First-principles data

a fcc aluminum (100)/triclinic Bi<sub>4</sub>O<sub>7</sub> (100) junction was studied in r2SCAN+rVV10 (remark: this method failed a lab check: work of separation), where its ideal work of separation equals 3.88 J/m².
YAsTe (Pnma) was studied in r2SCAN, where its atomic volume equals 25.7 Å³ per atom.